Q: What does r2SCAN+rVV10 give for the (010) surface of CaB3O3(OH)5·H2O in P-1 (ending in H over O2H)?
A: The occupied surface-state energy referenced to the valence band top is 0.17 eV, the empty surface state depth below EC is 0.11 eV and the half the trace of the surface stress tensor (tensile positive) is 0.0 N/m.

Q: What does r2SCAN+rVV10 give for the (001) surface of C8H8CoN4O2S2 in P21/c (ending in HO over H)?
A: The occupied surface-state energy referenced to the valence band top is 0.18 eV, the empty surface state depth below EC is 0.30 eV and the half the trace of the surface stress tensor (tensile positive) is 0.3 N/m.

Q: What does r²SCAN give for SrRuO4(112) surface in I4_1/a, #88 (O termination above O)?
A: The occupied surface-state energy referenced to the valence band top is 0.16 eV and the half the trace of the surface stress tensor (tensile positive) is 0.7 N/m.

Task: estimate the r²SCAN result for BaCuTeF(101) surface in P4/nmm, #129 (Te termination above CuF).
Answer: occupied surface-state energy referenced to the valence band top 0.11 eV and half the trace of the surface stress tensor (tensile positive) 0.7 N/m